According to r2SCAN+rVV10, Cs4Au2BiSb [Amm2] (remark: without LO-TO splitting) has a highest Γ-point phonon frequency of 168 cm-1.

At the r2SCAN meta-GGA level, CaSi(PO4)2 [C2/m] (remark: without LO-TO splitting) shows a highest Γ-point phonon frequency of 1235 cm-1.